First-principles data

[EV93] YSeF (yttrium fluoroselenide) (P4/nmm): hole effective mass m_h* harmonically averaged over directions = 0.468 m₀
[r²SCAN] H2As2ZrO6 (P-3m1): hole effective mass m_h* harmonically averaged over directions = 2.062 m₀
[GGA-PBEsol] ordered Mg0.25Hg0.25Zn0.5Te (P3m1): hole effective mass m_h* harmonically averaged over directions = 0.154 m₀, Voigt–Reuss–Hill shear modulus = 16.29 GPa, Young's modulus (Voigt–Reuss–Hill average) = 43.42 GPa, single-crystal elastic constant C11 = 65.81 GPa, single-crystal elastic constant C12 = 32.45 GPa
[optB88-vdW] Al4SeS3H4 (P1) (remark: doubtful: the cell isn't fully relaxed): hole effective mass m_h* harmonically averaged over directions = 2.491 m₀, E_mix (ref. AlSeH and AlSH, both P1) = 4.269 meV per atom
[GGA-PBEsol] GaSc2YN4 (Pmmm): hole effective mass m_h* harmonically averaged over directions = 0.354 m₀, Voigt–Reuss–Hill shear modulus = 116.0 GPa, Young's modulus (Voigt–Reuss–Hill average) = 291.3 GPa, Poisson's ratio (Voigt–Reuss–Hill average) = 0.255, v_L (polycrystal) = 8.038 km s⁻¹
[r²SCAN+rVV10] kesterite copper cadmium germanium sulfide: hole effective mass m_h* harmonically averaged over directions = 0.353 m₀
[rMS-RPBEl] PbAs2O6 (P-31m): hole effective mass m_h* harmonically averaged over directions = 0.596 m₀
[r²SCAN] TlK2CsF4 (Cm): hole effective mass m_h* harmonically averaged over directions = 0.858 m₀, maximum zone-centre phonon frequency ω_max of the modelled cell = 236.0 1/cm, E_mix (ref. Cs3TlF4 and K3TlF4, both R3m) = 39.18 meV per atom